Simulation summary

DFT (r2SCAN) run on SrAl3 in Cmcm finished: unit cell volume (16 atoms) = 385.0 Å³
PET-OMAD-S (machine-learned potential) run on ScTi3AsP in Amm2, no. 38 finished: unit cell volume = 378.4 Å³, number of formula units Z = 4
DFT (r2SCAN) run on Sr7Al16GeSi16O64 in P1, no. 1 finished: unit cell volume = 1415 Å³, number of atoms in the cell = 104
DFT (r2SCAN) run on K3Au5Pb in Imma, no. 74 finished: unit cell volume = 954.4 Å³, number of formula units Z = 4
DFT-PBEsol run on K2MgBr2I2 in I4/mmm finished: unit cell volume = 486.1 Å³, number of formula units Z = 2
DFT (r2SCAN) run on cubic cesium lead chloride finished: unit cell volume = 182.6 Å³, number of atoms in the cell = 5, volume per atom = 36.52 Å³
DFT (r2SCAN) run on Y2Ga7 in P-3m1 finished: unit cell volume (Z = 1) = 170.0 Å³
DFT-PBE run on Nb2VNi9 in P63mc, no. 186 finished: unit cell volume = 293.0 Å³, number of formula units Z = 2
r2SCAN+rVV10 run on CuSbS in Pnma finished: unit cell volume = 265.8 Å³, number of atoms in the cell = 12
DFT (r2SCAN) run on Ag in Fm-3m finished: unit cell volume = 69.09 Å³, number of atoms in the cell = 4, volume per atom = 17.27 Å³
MACE-MPA-0 (machine-learned potential) run on Zn3S2Te in P63mc, no. 186 finished: unit cell volume (Z = 2) = 277.2 Å³
DFT-PBE run on Sn2PbS3 in P-3m1, no. 164 finished: unit cell volume (6 atoms) = 153.5 Å³
DFT-PBEsol run on GaAl2Sb3 in I-4m2, no. 119 finished: unit cell volume (Z = 2) = 349.1 Å³
OFR2 run on InB4Sb5 in Imm2, no. 44 finished: unit cell volume (Z = 2) = 414.0 Å³
DFT (r2SCAN) run on CaSb2O4 in C2/m finished: unit cell volume = 483.8 Å³, number of formula units Z = 4
DFT (r2SCAN) run on WRePt in Ama2, no. 40 finished: unit cell volume (Z = 4) = 181.9 Å³
r2SCAN+rVV10 run on MoSeTe in C2/m, no. 12 finished: unit cell volume (12 atoms) = 282.0 Å³
PET-OMAD-S (machine-learned potential) run on TiNbAl2 in P4/mmm, no. 123 finished: unit cell volume (Z = 1) = 64.20 Å³
DFT-PBEsol run on Ca4Mg in I4/m, no. 87 finished: unit cell volume = 367.6 Å³, number of formula units Z = 2, volume per atom = 36.76 Å³
DFT-PBEsol run on Sc3Ga2N5 in I4/mmm, no. 139 finished: unit cell volume = 211.3 Å³, number of formula units Z = 2, volume per atom = 10.57 Å³
r2SCAN+rVV10 run on CrOF in I4/m, no. 87 finished: unit cell volume = 302.2 Å³, number of formula units Z = 8
r2SCAN+rVV10 run on Y5Th2Sc2 in Cmcm, no. 63 finished: unit cell volume (36 atoms) = 1119 Å³
DFT-PBEsol run on ScCu7O12 in Im-3, no. 204 finished: unit cell volume = 373.5 Å³, number of formula units Z = 2
DFT-PBE run on Al4SbPS3 in P-6m2, no. 187 finished: unit cell volume (Z = 1) = 189.9 Å³
PET-OMat-S (machine-learned potential) run on Ta2TiCr3P3 in Amm2, no. 38 finished: unit cell volume = 235.6 Å³, number of formula units Z = 2
r2SCAN+rVV10 run on monoclinic gallium(III) sulfide finished: unit cell volume = 428.6 Å³, number of formula units Z = 4
DFT (r2SCAN) run on Ti2Zn3Sn in P-62m, no. 189 finished: unit cell volume = 104.8 Å³, number of atoms in the cell = 6
PET-OMat-S (machine-learned potential) run on SrAgAs in P63/mmc, no. 194 finished: unit cell volume (6 atoms) = 153.4 Å³
PET-OMAD-S (machine-learned potential) run on Nb8Ir in Fmmm, no. 69 finished: unit cell volume = 615.4 Å³, number of atoms in the cell = 36, volume per atom = 17.09 Å³
DFT-PBEsol run on Gd2CoAl4Ge2 in I4/mmm, no. 139 finished: unit cell volume = 327.3 Å³, number of formula units Z = 2, volume per atom = 18.19 Å³
MS-PBEl run on CaAuCuGe2 in I-4m2, no. 119 finished: unit cell volume (10 atoms) = 189.2 Å³
hybrid DFT (HSE06) run on CdPd5As in P4/mmm, no. 123 finished: unit cell volume = 112.7 Å³, number of formula units Z = 1